r2SCAN with spin–orbit coupling predicts that holes in Be2(BO3)(OH) [Pbca] has an absolute Seebeck coefficient S(T = 900 K) at doping level N = 1e+18 cm⁻³ of 778 uV/K, an absolute Seebeck coefficient S(T = 900 K) at doping level N = 1e+19 cm⁻³ of 579 uV/K, an absolute Seebeck coefficient S(T = 900 K) at doping level N = 1e+20 cm⁻³ of 382 uV/K and an absolute Seebeck coefficient S(T = 900 K) at doping level N = 1e+21 cm⁻³ of 190 uV/K.